DFT results

[PET-OMat-S (machine-learned potential)] orthorhombic Nb3TaZr2N2 (Imma, no. 74): volume = 15.5 Å³/atom
[r²SCAN+SOC] MgY2Ag (P4/mmm): density of states within about 0.2 eV of the Fermi level = 0.903 states/eV per atom, mean Fermi velocity = 3.082 10⁵ m/s
[r²SCAN] M-type GdTaO4 (C2/c): electron density of states mass = 3.2 m_e, effective density of conduction states at 300 K = 1.5e+20 per cm³, distance to the next conduction band of its spin = 0.04 eV, hole mass = 2.3 m_e, hole density of states mass = 2.8 m_e, effective density of valence states at 300 K = 1.2e+20 per cm³
[optB86b-vdW] MoTeS (P-3m1): volume = 21.8 Å³/atom
[r²SCAN+rVV10 shifted to the HSE06 gap] tetragonal Bi4Ca8H2O (I4/mmm, no. 139): refractive index at long wavelengths = 2.96, electronic permittivity = 8.75, refractive index at 589 nm = 3.63, birefringence at long wavelengths = 0.063, birefringence at 589 nm = 0.177, onset of direct absorption at 1 per μm = 1.78 eV
[HSE06 + spin-orbit coupling] hexagonal HfBaSi3O9 (P-6c2, no. 188), mobile electrons: highest power factor over relaxation time (300 K) = 8.0 ×10¹⁰ W/(m K² s), highest power factor over relaxation time (600 K) = 17 ×10¹⁰ W/(m K² s), highest power factor over relaxation time (900 K) = 28 ×10¹⁰ W/(m K² s)
[r²SCAN] orthorhombic TaRuO4 (Cmmm, no. 65): formation energy = -2.14 eV/atom
[r²SCAN+U] FeP3O9 (Cc): nearest neighbours (P–O) = 1.48 Å, nearest neighbours (Fe–O) = 1.97 Å
[GGA-PBEsol] Ta2CN (P3m1), -3% biaxial strain in the (0001) plane, other dimensions held: lowest optical phonon at the zone centre (negative if imaginary) = 62.63 cm⁻¹
[r²SCAN+U] rhombohedral Li3Fe2P3O12, for T = 300 K: median free path (heat carriers) = 31 nm, median speed (heat carriers) = 3.7 km/s, median lifetime (heat carriers) = 6.7 ps
[r²SCAN] tetragonal Au4Mn3 (I4/mmm, no. 139): shear modulus = 34.6 GPa, Young's modulus = 94.6 GPa, Poisson ratio = 0.37, density = 13.6 g/cm³, hydrostatic bulk modulus = 118 GPa, universal anisotropy index = 7.2
[HSE06 + spin-orbit coupling] rhombohedral Ag3K3As2 (R-3m, no. 166): undoped Seebeck coefficient with scattering by density of states (900 K) = -807 μV/K